DFT results

Sc₀.₂₅Mg₀.₇₅Ni₂Sn (Fm3̄m), random mixed crystal / r²SCAN / ΔE_f: -0.3 eV per atom
NaCuAl₄As₂ (R3̄m) / r²SCAN / ΔE_f: -0.4 eV per atom